Pd6SbTe2 (I4mm)
functional: r2SCAN
unit-cell volume (18 atoms): 345.4 Å³

Cl$_{7}$Nb$_{3}$Se$_{5}$ (P2$_{1}$/m)
functional: r²SCAN+D3
unit-cell volume: 749.4 Å³
number of formula units Z: 2
volume per atom: 24.98 Å³

Ga$_{2}$Ti$_{2}$O$_{7}$ (gallium titanium oxide) (C2/m)
functional: PBEsol
unit-cell volume: 263.5 Å³
number of formula units Z: 2
volume per atom: 11.98 Å³

WTi$_{2}$C$_{3}$ (tungsten titanium carbide) (Cm)
functional: PBEsol
unit-cell volume (Z = 2): 125.2 Å³